## FeIrMnGa (F4̄3m, cubic)
DFT (r2SCAN) results
remark: other calculations of this phase find no net moment
magnetic moment per formula unit: 6.96 μB

## NdPd₂As₂ (I4/mmm, tetragonal)
DFT (r2SCAN) results
remark: 4f moments left out
magnetic moment per formula unit: 0.00 μB

## antiperovskite Ti₃InN
r²SCAN+rVV10 results
magnetic moment per formula unit: 0.00 μB

## TaTcSi (Pnma, orthorhombic)
DFT (r2SCAN) results
magnetic moment per formula unit: 0.00 μB

## PbNi₂F₆ (P3̄1m, trigonal)
r²SCAN+U results
remark: the magnetic order is undecided
magnetic moment per formula unit: 0.00 μB

## LuMoN₃ (C2/c, monoclinic)
DFT (r2SCAN) results
magnetic moment per formula unit: 0.00 μB

## CaCoF₅ (Cm, monoclinic)
r²SCAN+U results
magnetic moment per formula unit: 0.00 μB

## Zr₆AlAs₂ (P6̄2m, hexagonal)
DFT (r2SCAN) results
magnetic moment per formula unit: 0.00 μB